DFT results

Formula, Space group, Functional, Remark, Result
Na4FeOF4, P21/m, r2SCAN+U, -, net moment m per formula unit 0.00 Bohr magnetons
YCo2Al2C, P4/mmm, r2SCAN, the magnetic order is undecided, magnetic moment per formula unit 1.7 μB
RuW2B2, #65, r2SCAN, -, total magnetic moment 0.00 μB/formula unit
U4CPO2, #12, r2SCAN, -, total magnetic moment 0.00 μB/formula unit
TiTa8AlC6, P-6m2, PBEsol, -, net magnetic moment 0.45 μB/formula unit
InCdNiLi, #216, r2SCAN, -, magnetic moment 0.00 μB/formula unit
TiCrP8, C2, PBEsol, -, net moment 0.28 μB/formula unit
SrCa2H4Te, P4mm, r2SCAN, -, magnetic moment per formula unit 0.00 μB
Zr2Hf2N3, #166, r2SCAN, -, total spin moment 0.00 μB/formula unit
MoScGe, #139, r2SCAN, -, magnetic moment 0.00 μB per formula unit
BaB6, #221, r2SCAN, -, magnetic moment 0.00 μB per formula unit
CrTaSiC3, #156, LDA, another spin order may be lower, total spin moment 1.65 μB/formula unit
RaIF, #129, r2SCAN+rVV10, -, net moment per formula unit 0.00 μB
GaLu4S8, #216, PBE, -, total magnetic moment per formula unit 0.00 μB
Be4Ir7Si3, #166, r2SCAN, -, net magnetic moment 0.00 μB per formula unit
Ta2Zr2C3, #12, r2SCAN, -, total magnetic moment 0.00 μB/formula unit
CoHf2N2, #139, r2SCAN, doubtful, total spin moment 0.79 μB per formula unit
GaRbC9Te2, #53, r2SCAN+rVV10, -, total spin moment 0.00 μB per formula unit
LaPbO2Cl, #12, r2SCAN, -, total magnetic moment 0.00 μB/formula unit
PtRaO3, #186, vdW-DF3-opt2, -, total magnetic moment 0.00 μB per formula unit
Na2VO9S2, #19, r2SCAN+U, -, total spin moment 1.00 μB/formula unit
H4MnO2Br2, C2/m, revTPSS, not the ground state, magnetic moment per formula unit 5.00 μB
Sn2GdLi, #63, r2SCAN, -, total magnetic moment 0.00 μB/formula unit
LiP2VS6, #13, r2SCAN+D3(BJ), not the ground state, total spin moment per formula unit 2.0 μB
Co3Hf5, #123, r2SCAN, another spin order may be lower, net magnetic moment 2.85 μB per formula unit
NiCo6Ag, P4/mmm, r2SCAN+rVV10, another spin order may be lower, total spin moment 12.19 μB/formula unit
AgSbTe, #62, r2SCANh, -, magnetic moment 0.00 μB/formula unit
TiNi3ZnSiO8, #160, PBEsol, another spin order may be lower, total spin moment per formula unit 6.00 μB
EuSO4, #88, r2SCAN, -, total spin moment per formula unit 7.00 μB
FeAgF4, #65, PBE+U, -, magnetic moment 0.00 μB/formula unit
Sr2SiO4, #62, HSE06, -, magnetic moment 0.00 μB per formula unit
NiYF5, #15, r2SCAN+rVV10, not the ground state, magnetic moment 2.00 μB per formula unit